HSE06 hybrid DFT run on amorphous Ga2O3, Ti at an interstitial site (Ti_i) (remark: this method failed its lab check; a learned potential made the glass) finished: SD of the (+3/+2) level above EV over sites = 0.45 eV, SD of the (+2/+1) level above EV over sites = 0.21 eV, SD of the (+3/+1) level above EV over sites = 0.20 eV